First-principles data

Mo2VC (P63/mmc), in the unit cell of Ti2VC by PBEsol+DMFT => Sommerfeld coefficient 14.228 mJ/(mol K²)
CoCu (Pm-3m) by PBEsol+DMFT => Sommerfeld coefficient 44.14 mJ/(mol K²)
LiCeCd6 (P4/mmm) by r²SCAN => convex hull distance ΔE_hull 25 meV per atom, cohesive energy 1.73 eV/atom, total DOS at the Fermi energy 0.37 per eV per atom, bare linear specific-heat coefficient γ_b 6.96 mJ/(mol K²), theoretical density 7.61 g/cm3
Ag3Sn with Pt on 4 of 18 Ag sites by r²SCAN (remark: it fails the test of stability) => volumetric change from elements to compound -6.32 %, enthalpy of formation from the elements -0.131 eV/atom, energy relative to the lowest-energy decomposition products 0.11 eV/atom
La2MgAl3 (R-3m) by r²SCAN => convex hull distance ΔE_hull 0.0 meV per atom, cohesive energy 3.84 eV/atom, total DOS at the Fermi energy 0.52 per eV per atom, bare linear specific-heat coefficient γ_b 7.38 mJ/(mol K²), theoretical density 4.51 g/cm3
Mn2AsTe2 (R-3m) by r²SCAN+rVV10 => convex hull distance ΔE_hull 68 meV per atom, cohesive energy 3.38 eV/atom, total DOS at the Fermi energy 0.39 per eV per atom, bare linear specific-heat coefficient γ_b 4.55 mJ/(mol K²), theoretical density 6.38 g/cm3, ΔH_f (incl. SOC) -0.387 eV/atom
L12 TaCo3 (Pm-3m) by PBEsol+DMFT => Sommerfeld coefficient 11.304 mJ/(mol K²)
AuPd2 (Immm), in the unit cell of AuAg2 by PBEsol+DMFT => Sommerfeld coefficient 12.351 mJ/(mol K²)
CrHfN2 (I41/amd) by r²SCAN => convex hull distance ΔE_hull 38 meV per atom, cohesive energy 6.21 eV/atom, total DOS at the Fermi energy 0.30 per eV per atom, bare linear specific-heat coefficient γ_b 2.84 mJ/(mol K²), theoretical density 10.17 g/cm3, ΔH_f (incl. SOC) -1.351 eV/atom
ScRu2IrC (P4/mmm) by r²SCAN => convex hull distance ΔE_hull 68 meV per atom, cohesive energy 6.65 eV/atom, total DOS at the Fermi energy 0.29 per eV per atom, bare linear specific-heat coefficient γ_b 3.40 mJ/(mol K²), theoretical density 11.16 g/cm3, ΔH_f (incl. SOC) -0.369 eV/atom
CaMg3 (Fm-3m) by PET-OMAD-S (machine-learned potential) => lowest optical phonon frequency at Γ (imaginary shown as negative) 169.3 cm⁻¹, orientation-averaged linear thermal expansion coefficient α_L(300 K) 26.67 ppm/K, macroscopic Grüneisen parameter at 300 K 1.556, isobaric heat capacity at 300 K 98.12 J/(mol K), standard entropy at 298.15 K 137.24 J/(mol K)
AgV2Te4 (I41/amd) by r²SCAN+rVV10 => convex hull distance ΔE_hull 99 meV per atom, cohesive energy 3.66 eV/atom, total DOS at the Fermi energy 0.52 per eV per atom, bare linear specific-heat coefficient γ_b 8.68 mJ/(mol K²), theoretical density 6.37 g/cm3, ΔH_f (incl. SOC) -0.368 eV/atom
MgZnS2 (P3m1) by r²SCAN => C_v(50 K) 20.4 J/(mol K), C_v(100 K) 47.2 J/(mol K), C_v(200 K) 78.0 J/(mol K), C_v(298 K) 88.4 J/(mol K), C_v(600 K) 96.8 J/(mol K), C_v(1000 K) 98.8 J/(mol K)
SrZnIn (P-6m2) by r²SCAN => convex hull distance ΔE_hull 20 meV per atom, cohesive energy 2.32 eV/atom, total DOS at the Fermi energy 0.44 per eV per atom, bare linear specific-heat coefficient γ_b 3.12 mJ/(mol K²), theoretical density 5.41 g/cm3
Ho(OH)2Cl (P21/m) by r²SCAN+rVV10 => vib. entropy (50 K) 9.0 J/(mol K), vib. entropy (100 K) 30.0 J/(mol K), vib. entropy (200 K) 72.0 J/(mol K), vib. entropy (298 K) 108.0 J/(mol K), vib. entropy (600 K) 186.0 J/(mol K), vib. entropy (1000 K) 250.8 J/(mol K)
InSnSb (P3m1) by r²SCAN+rVV10 => convex hull distance ΔE_hull 110 meV per atom, cohesive energy 2.99 eV/atom, total DOS at the Fermi energy 0.36 per eV per atom, bare linear specific-heat coefficient γ_b 2.52 mJ/(mol K²), theoretical density 6.83 g/cm3, ΔH_f (incl. SOC) -0.022 eV/atom
HfTiSi4 (Amm2) by r²SCAN => convex hull distance ΔE_hull 11 meV per atom, cohesive energy 5.50 eV/atom, total DOS at the Fermi energy 0.19 per eV per atom, bare linear specific-heat coefficient γ_b 2.64 mJ/(mol K²), theoretical density 6.17 g/cm3, ΔH_f (incl. SOC) -0.547 eV/atom
EuAgAs (P63/mmc) by r²SCAN => convex hull distance ΔE_hull 0.0 meV per atom, cohesive energy 3.55 eV/atom, total DOS at the Fermi energy 0.10 per eV per atom, bare linear specific-heat coefficient γ_b 0.75 mJ/(mol K²), theoretical density 7.83 g/cm3 [measured: density = 7.76 g/cm³ (Ni2In type, single crystal, X-ray density, X-ray diffraction)]
Ti11Ni4Ga9 (Cmmm) by r²SCAN => convex hull distance ΔE_hull 32 meV per atom, cohesive energy 4.50 eV/atom, total DOS at the Fermi energy 0.47 per eV per atom, bare linear specific-heat coefficient γ_b 26.9 mJ/(mol K²), theoretical density 6.49 g/cm3
SrCdO2 (R-3m) by GGA-PBEsol => standard entropy at 298.15 K 111.16 J/(mol K), direction-averaged optical dielectric constant 4.906, mean long-wavelength refractive index 2.215, n_e − n_o -0.078
CaIrIn4 (Cmcm) by r²SCAN => convex hull distance ΔE_hull 24 meV per atom, cohesive energy 3.58 eV/atom, total DOS at the Fermi energy 0.42 per eV per atom, bare linear specific-heat coefficient γ_b 5.94 mJ/(mol K²), theoretical density 8.19 g/cm3, ΔH_f (incl. SOC) -0.439 eV/atom
HfTiC (Fmmm) by PBEsol+DMFT => Sommerfeld coefficient 3.699 mJ/(mol K²)
L10 VRh by PBEsol+DMFT => Sommerfeld coefficient 7.232 mJ/(mol K²)
ThCr2Si2-type SrPd2Sb2 by r²SCAN => convex hull distance ΔE_hull 12 meV per atom, cohesive energy 3.83 eV/atom, total DOS at the Fermi energy 0.36 per eV per atom, bare linear specific-heat coefficient γ_b 4.20 mJ/(mol K²), theoretical density 7.59 g/cm3, ΔH_f (incl. SOC) -0.810 eV/atom [measured: SrPd2Sb2 (CaBe2Ge2 type, P4/nmm): Sommerfeld coefficient = 13.1 mJ/(mol K²) (polycrystal, 1.4 K superconducting phase (LSP), specific heat)]